Calculated properties

HSE06 hybrid DFT gives Mg on Hf's site next to Sc on Hf's site in HfO2 in Pca21 (remark: the host may rearrange around Mg_Hf–Sc_Hf(+1)) a (1+/0) CTL above the VBM of 0.49 eV and a (1+/0) CTL below the CBM of 5.59 eV.
r²SCAN+rVV10 with HSE06 band edges predicts that Ni on Ge's site in Sr2GeSe4 in Ama2 has a (2+/1+) CTL above the VBM of 0.25 eV, a (2+/1+) CTL below the CBM of 2.46 eV, a (1+/0) CTL above the VBM of 0.59 eV, a (1+/0) CTL below the CBM of 2.11 eV, a (0/1-) CTL above the VBM of 0.96 eV and a (0/1-) CTL below the CBM of 1.74 eV.